First-principles data

Calculations on Ca4Al6WO16 in I-43m with vdW-DF2 yield a cell volume (54 atoms) of 859.1 Å³. With SCAN, we obtain for AlSiCN in P3m1 a volume of the conventional unit cell of 41.58 Å³ and a number of formula units Z of 1. With PBEsol, we obtain for BaBiO2I in Cmcm a cell volume V of 489.5 Å³ and a number of atoms in the cell of 20. With MACE-MPA-0+D3(BJ) (machine-learned potential), we obtain for ZrPtS4 in P2/m a unit-cell volume (6 atoms) of 121.7 Å³. With r²SCAN+rVV10, we obtain for CdZn3Sb8O16 in P2 a unit cell volume of 435.7 Å³, a number of formula units Z of 1 and a volume per atom of 15.56 Å³. Calculations on YbWO4 in Cmmm with HSE06 yield a volume of the conventional unit cell of 157.6 Å³, a number of atoms in the cell of 12 and a volume per atom of 13.13 Å³. With SevenNet-l3i5+D3(BJ) (machine-learned potential), we obtain for ZnBiBr in Cmcm (remark: doubtful: it relaxed to a cell whose proportions differ from the given one's by over 8%) a volume of the conventional unit cell of 372.6 Å³ and a number of formula units Z of 4. With r2SCAN, we obtain for HoNiP in P63/mmc a cell volume of 198.5 Å³ and a number of formula units Z of 4. Calculations on Hf2Mn6B in Fm-3m with r2SCAN yield a volume of the conventional unit cell (Z = 4) of 496.6 Å³. Calculations on BaSrAg2As2 in P-3m1 with HSE06 yield a cell volume V of 158.8 Å³, a number of formula units Z of 1 and a volume per atom of 26.46 Å³. With PET-OMat-S (machine-learned potential), we obtain for V9S8 in P1 a volume of the unit cell of 255.1 Å³, a number of atoms in the cell of 17 and a volume per atom of 15.00 Å³. Calculations on Zr4AuInN2 in P-6m2 with HSE06 yield a cell volume (8 atoms) of 134.8 Å³ and a volume per atom of 16.85 Å³. Calculations on Li3AgSc4Se8 in P-3m1 with mBEEF yield a conventional cell volume of 337.9 Å³ and a number of atoms in the cell of 16. Calculations on Nb in Fm-3m with SCAN yield a unit-cell volume (4 atoms) of 75.27 Å³ and a volume per atom of 18.82 Å³. With rVV10, we obtain for LiBiS in P21/m a cell volume of 151.4 Å³ and a number of atoms in the cell of 6. Calculations on Y2Ni3 in Cmce with r²SCAN+rVV10 yield a unit cell volume of 341.9 Å³ and a number of atoms in the cell of 20. With r²SCAN+D4, we obtain for ZnGa2SiP4 in I-42m a volume of the unit cell of 309.7 Å³ and a number of formula units Z of 2. Calculations on Zr4InBi in Cmmm with PBEsol yield a cell volume (Z = 2) of 267.9 Å³. Calculations on Sn3Si5 in Amm2 with GFN1-xTB (tight binding) yield a unit cell volume of 405.9 Å³, a number of formula units Z of 2 and a volume per atom of 25.37 Å³. Calculations on InAl2P3 in P3m1 with PW91 yield a unit cell volume (6 atoms) of 137.8 Å³. Calculations on B4P2AsSb in P-4m2 with PET-OMat-S (machine-learned potential) yield a volume of the unit cell (8 atoms) of 110.4 Å³ and a volume per atom of 13.80 Å³. Calculations on BaLa2O4 in Fd-3m with r2SCAN yield a unit cell volume of 1155 Å³ and a number of atoms in the cell of 56. Calculations on GaOCl in Pca21 with HSE06+D3 yield a cell volume V (Z = 4) of 235.1 Å³. Calculations on MoRuNiAl in F-43m with r²SCAN+rVV10 yield a unit cell volume of 215.2 Å³, a number of formula units Z of 4 and a volume per atom of 13.45 Å³.